First-principles data

Cs2TlBi in P21/m / r2SCAN+rVV10 / average Bader volume of Cs: 46.0 Å3 / average Bader volume of Tl: 46.9 Å3 / average Bader volume of Bi: 59.2 Å3
Sc3Au2In2 in Cmmm / DFT-r2SCAN / average Bader volume of Sc: 12.7 Å3 / average Bader volume of Au: 24.5 Å3 / average Bader volume of In: 29.8 Å3
CoRuGaSi in F-43m / DFT-r2SCAN / average Bader volume of Co: 11.1 Å3 / average Bader volume of Ru: 16.0 Å3 / average Bader volume of Ga: 10.1 Å3 / average Bader volume of Si: 10.9 Å3
Am3TaO7 in Cmcm / DFT-r2SCAN / average Bader volume of Am: 17.5 Å3 / average Bader volume of Ta: 9.1 Å3 / average Bader volume of O: 13.5 Å3
Nb2W3B2 in C2/m / DFT-r2SCAN / average Bader volume of Nb: 13.2 Å3 / average Bader volume of W: 16.2 Å3 / average Bader volume of B: 9.9 Å3
Sc4RuAg in P4/mmm / DFT-r2SCAN / average Bader volume of Sc: 16.3 Å3 / average Bader volume of Ru: 29.2 Å3 / average Bader volume of Ag: 28.9 Å3
Ti2Fe3Sn2 in R3m / DFT-r2SCAN / average Bader volume of Ti: 11.5 Å3 / average Bader volume of Fe: 15.2 Å3 / average Bader volume of Sn: 23.0 Å3
Mn2VF6 in P42/mnm / r2SCAN+U / average Bader volume of Mn: 10.1 Å3 / average Bader volume of V: 10.7 Å3 / average Bader volume of F: 14.3 Å3
BaCo2Si2 in I4/mmm / DFT-r2SCAN / average Bader volume of Ba: 25.5 Å3 / average Bader volume of Co: 15.1 Å3 / average Bader volume of Si: 18.9 Å3
YHfAg4 in P4/mmm / DFT-r2SCAN / average Bader volume of Y: 15.5 Å3 / average Bader volume of Hf: 15.5 Å3 / average Bader volume of Ag: 21.8 Å3
gold diantimonide in Pnnm / r2SCAN+rVV10 / average Bader volume of Au: 24.2 Å3 / average Bader volume of Sb: 27.1 Å3
TaNiP in Pnma / DFT-r2SCAN / average Bader volume of Ta: 13.1 Å3 / average Bader volume of Ni: 10.5 Å3 / average Bader volume of P: 14.7 Å3
NaScPo2 in R-3m / r2SCAN+rVV10 / average Bader volume of Na: 10.3 Å3 / average Bader volume of Sc: 12.6 Å3 / average Bader volume of Po: 50.0 Å3
Na5CaH7 in Cmcm / DFT-r2SCAN / average Bader volume of Na: 9.7 Å3 / average Bader volume of Ca: 14.4 Å3 / average Bader volume of H: 16.4 Å3
In5GaS7 in P21/m / DFT-r2SCAN / average Bader volume of In: 17.6 Å3 / average Bader volume of Ga: 22.0 Å3 / average Bader volume of S: 26.9 Å3
Tl3NdPm2S6 in C2/m / r2SCAN+rVV10 / average Bader volume of Tl: 30.3 Å3 / average Bader volume of Nd: 19.1 Å3 / average Bader volume of Pm: 18.5 Å3 / average Bader volume of S: 30.2 Å3